DFT results

According to r²SCAN+U, VMn2SbO6 (P21/c, No. 14) has an isochoric heat capacity (50 K) of 25 J/(mol K), an isochoric heat capacity (100 K) of 77 J/(mol K), an isochoric heat capacity (200 K) of 153 J/(mol K), an isochoric heat capacity (298 K) of 193 J/(mol K), an isochoric heat capacity (600 K) of 232 J/(mol K) and an isochoric heat capacity (1000 K) of 243 J/(mol K).

At the r²SCAN level, K2O2 (Cmce) shows an isochoric heat capacity (50 K) of 22.0 J/(mol K), an isochoric heat capacity (100 K) of 54.4 J/(mol K), an isochoric heat capacity (200 K) of 79.2 J/(mol K), an isochoric heat capacity (298 K) of 87.6 J/(mol K), an isochoric heat capacity (600 K) of 96.0 J/(mol K) and an isochoric heat capacity (1000 K) of 98.4 J/(mol K). In the lab, it shows a heat capacity of 100 J/(mol K) (298 K).